Simulation summary

When La2Ag3ZnIn4 (P-4m2) is calculated with r²SCAN, the Zn quadrupolar coupling constant C_Q (absolute value) is 7.08 MHz and the max. NQR freq. (Zn) is 2.12 MHz.
When CaLaRuY2 (P4/mmm, tetragonal) is calculated with r²SCAN, the Ru quadrupolar coupling constant C_Q (absolute value) is 12.7 MHz and the max. NQR freq. (Ru) is 3.82 MHz.
When ordered Rb0.5K0.5AlBr4 (R-3, rhombohedral) is calculated with r2SCAN+rVV10, the K quadrupolar coupling constant C_Q (absolute value) is 0.040 MHz, the max. NQR freq. (K) is 0.020 MHz, the principal component of the electric field gradient at the aluminum site is -0.27 ×10²¹ V/m², the η_Q(Al) is 0.00, the Al quadrupolar coupling constant C_Q (absolute value) is 0.964 MHz and the max. NQR freq. (Al) is 0.289 MHz.
When AsBiPd5 (P4/mmm, tetragonal) is calculated with r²SCAN, the As quadrupolar coupling constant C_Q (absolute value) is 13.9 MHz and the max. NQR freq. (As) is 6.97 MHz.
When Sr2MgUO6 (P21/c) is calculated with r²SCAN, the Mg quadrupolar coupling constant C_Q (absolute value) is 0.568 MHz, the max. NQR freq. (Mg) is 0.168 MHz, the principal component of the electric field gradient at the uranium site is 6.41 ×10²¹ V/m² and the η_Q(U) is 0.97.
We ran r2SCAN+rVV10 on borcarite (Ca4Mg[B4O6(OH)6](CO3)2) and found that its Mg quadrupolar coupling constant C_Q (absolute value) is 10.4 MHz, its max. NQR freq. (Mg) is 2.82 MHz, its principal component of the electric field gradient at the carbon site is 3.25 ×10²¹ V/m² and its η_Q(C) is 0.10.
When C18H12Br2F4N2 (P-1, triclinic) is calculated with r2SCAN+rVV10, the Br quadrupolar coupling constant C_Q (absolute value) is 638 MHz and the max. NQR freq. (Br) is 319 MHz.
When AuBaLaS2Te (Cmcm, orthorhombic) is calculated with r2SCAN+rVV10, the La quadrupolar coupling constant C_Q (absolute value) is 28.6 MHz, the max. NQR freq. (La) is 5.49 MHz, the principal component of the electric field gradient at the tellurium site is -23.2 ×10²¹ V/m², the η_Q(Te) is 0.20, the principal component of the electric field gradient at the sulfur site is 9.12 ×10²¹ V/m² and the η_Q(S) is 0.10.
We ran r²SCAN on EuIO6Zn (P312, trigonal) and found that its I quadrupolar coupling constant C_Q (absolute value) is 11.1 MHz, its max. NQR freq. (I) is 3.09 MHz, its principal component of the electric field gradient at the oxygen site is 13.8 ×10²¹ V/m², its η_Q(O) is 0.40, its O quadrupolar coupling constant C_Q (absolute value) is 8.52 MHz and its max. NQR freq. (O) is 2.48 MHz.
We ran r2SCAN+U+rVV10 on Cs2I5V (Fmm2, orthorhombic) and found that its V quadrupolar coupling constant C_Q (absolute value) is 12.9 MHz and its max. NQR freq. (V) is 2.63 MHz.
When SrBr2·2H2O (C2/c, monoclinic) is calculated with r²SCAN, the O quadrupolar coupling constant C_Q (absolute value) is 8.32 MHz, the max. NQR freq. (O) is 2.27 MHz, the principal component of the electric field gradient at the bromine site is -3.77 ×10²¹ V/m², the η_Q(Br) is 0.94, the Br quadrupolar coupling constant C_Q (absolute value) is 28.1 MHz and the max. NQR freq. (Br) is 16.0 MHz.
We ran r²SCAN on CoRbS3Zr (P21/m, monoclinic) and found that its Co quadrupolar coupling constant C_Q (absolute value) is 19.9 MHz, its max. NQR freq. (Co) is 4.20 MHz, its principal component of the electric field gradient at the zirconium site is 1.51 ×10²¹ V/m², its η_Q(Zr) is 0.78, its Zr quadrupolar coupling constant C_Q (absolute value) is 6.41 MHz and its max. NQR freq. (Zr) is 1.76 MHz.
We ran r²SCAN on La2MgCo (P4/mmm) and found that its Mg quadrupolar coupling constant C_Q (absolute value) is 1.81 MHz, its max. NQR freq. (Mg) is 0.542 MHz, its principal component of the electric field gradient at the cobalt site is -0.46 ×10²¹ V/m², its η_Q(Co) is 0.00, its Co quadrupolar coupling constant C_Q (absolute value) is 4.63 MHz and its max. NQR freq. (Co) is 0.992 MHz.
When Cl2F4MoRb2 (C2/m, monoclinic) is calculated with r2SCAN+U, the Mo quadrupolar coupling constant C_Q (absolute value) is 3.08 MHz, the max. NQR freq. (Mo) is 0.832 MHz, the principal component of the electric field gradient at the chlorine site is 12.0 ×10²¹ V/m², the η_Q(Cl) is 0.04, the Cl quadrupolar coupling constant C_Q (absolute value) is 23.8 MHz and the max. NQR freq. (Cl) is 11.9 MHz.
When CuH4Li2Na (I-42m, tetragonal) is calculated with r²SCAN, the Li quadrupolar coupling constant C_Q (absolute value) is 0.099 MHz, the max. NQR freq. (Li) is 0.050 MHz, the principal component of the electric field gradient at the copper site is 0.44 ×10²¹ V/m², the η_Q(Cu) is 0.00, the Cu quadrupolar coupling constant C_Q (absolute value) is 2.32 MHz and the max. NQR freq. (Cu) is 1.16 MHz.
We ran r²SCAN on KMo3S3 (P63/m, hexagonal) and found that its Mo quadrupolar coupling constant C_Q (absolute value) is 3.60 MHz, its max. NQR freq. (Mo) is 0.985 MHz, its principal component of the electric field gradient at the sulfur site is -2.86 ×10²¹ V/m², its S quadrupolar coupling constant C_Q (absolute value) is 4.79 MHz and its max. NQR freq. (S) is 2.40 MHz.
When Zr4NiSn (P4/mcc) is calculated with r²SCAN, the Ni quadrupolar coupling constant C_Q (absolute value) is 16.5 MHz, the max. NQR freq. (Ni) is 8.26 MHz, the principal component of the electric field gradient at the tin site is 18.1 ×10²¹ V/m² and the η_Q(Sn) is 0.00.
We ran r²SCAN on Al9CaMn2 (P6/mmm, hexagonal) and found that its Mn quadrupolar coupling constant C_Q (absolute value) is 13.7 MHz and its max. NQR freq. (Mn) is 4.06 MHz.
We ran r2SCAN+rVV10 on AlBa4Bi4 (P42/nmc, tetragonal) and found that its Al quadrupolar coupling constant C_Q (absolute value) is 0.957 MHz, its max. NQR freq. (Al) is 0.287 MHz, its principal component of the electric field gradient at the bismuth site is 37.1 ×10²¹ V/m², its η_Q(Bi) is 0.34, its Bi quadrupolar coupling constant C_Q (absolute value) is 379 MHz and its max. NQR freq. (Bi) is 62.6 MHz.
When Ca3GaZn (Cmcm, orthorhombic) is calculated with r²SCAN, the Ga quadrupolar coupling constant C_Q (absolute value) is 2.90 MHz and the max. NQR freq. (Ga) is 1.47 MHz.
We ran r²SCAN on Cu2FO2 (C2/c, monoclinic) and found that its O quadrupolar coupling constant C_Q (absolute value) is 7.66 MHz, its max. NQR freq. (O) is 2.25 MHz, its principal component of the electric field gradient at the fluorine site is -10.5 ×10²¹ V/m² and its η_Q(F) is 0.77.
When α-B2CuO6Sr2 is calculated with r²SCAN, the Cu quadrupolar coupling constant C_Q (absolute value) is 16.8 MHz, the max. NQR freq. (Cu) is 8.64 MHz, the principal component of the electric field gradient at the boron site is 2.73 ×10²¹ V/m², the η_Q(B) is 0.21, the B quadrupolar coupling constant C_Q (absolute value) is 2.68 MHz and the max. NQR freq. (B) is 1.35 MHz.
We ran r2SCAN+U+rVV10 on Cl6CuRbRh (C2, monoclinic) and found that its Cu quadrupolar coupling constant C_Q (absolute value) is 101 MHz, its max. NQR freq. (Cu) is 50.7 MHz, its principal component of the electric field gradient at the rhodium site is 1.98 ×10²¹ V/m² and its η_Q(Rh) is 0.92.
We ran r²SCAN on AlGaPb2S5 (Cmc21, orthorhombic) and found that its Al quadrupolar coupling constant C_Q (absolute value) is 1.28 MHz and its max. NQR freq. (Al) is 0.370 MHz.
When Ga5Ni2Ti (I4/mmm, tetragonal) is calculated with r²SCAN, the Ni quadrupolar coupling constant C_Q (absolute value) is 2.25 MHz and the max. NQR freq. (Ni) is 1.12 MHz.
We ran r2SCAN+rVV10 on Ba2SrPd (Immm) and found that its Sr quadrupolar coupling constant C_Q (absolute value) is 50.6 MHz, its max. NQR freq. (Sr) is 8.44 MHz, its principal component of the electric field gradient at the palladium site is -2.66 ×10²¹ V/m², its η_Q(Pd) is 0.94, its Pd quadrupolar coupling constant C_Q (absolute value) is 42.5 MHz and its max. NQR freq. (Pd) is 11.4 MHz.
When Cu4PdU (F-43m, cubic) is calculated with r²SCAN, the Cu quadrupolar coupling constant C_Q (absolute value) is 23.8 MHz and the max. NQR freq. (Cu) is 11.9 MHz.
When AsBaK (P63/mmc, hexagonal) is calculated with r2SCAN+rVV10, the Ba quadrupolar coupling constant C_Q (absolute value) is 22.6 MHz, the max. NQR freq. (Ba) is 11.3 MHz, the principal component of the electric field gradient at the arsenic site is -0.53 ×10²¹ V/m², the η_Q(As) is 0.00, the As quadrupolar coupling constant C_Q (absolute value) is 4.01 MHz and the max. NQR freq. (As) is 2.01 MHz.
When ClH2I3K6 (C2/m, monoclinic) is calculated with r2SCAN+rVV10, the Cl quadrupolar coupling constant C_Q (absolute value) is 3.56 MHz and the max. NQR freq. (Cl) is 1.78 MHz.
When Ta2CrMn8Al (Cm) is calculated with r²SCAN, the Al quadrupolar coupling constant C_Q (absolute value) is 2.94 MHz and the max. NQR freq. (Al) is 0.873 MHz.
We ran r²SCAN on InTaO4 (Cmmm) and found that its Ta quadrupolar coupling constant C_Q (absolute value) is 2375 MHz and its max. NQR freq. (Ta) is 474 MHz.
We ran r2SCAN+rVV10 on Ba2Ca2OP2 (I4/mmm, tetragonal) and found that its O quadrupolar coupling constant C_Q (absolute value) is 0.970 MHz and its max. NQR freq. (O) is 0.291 MHz.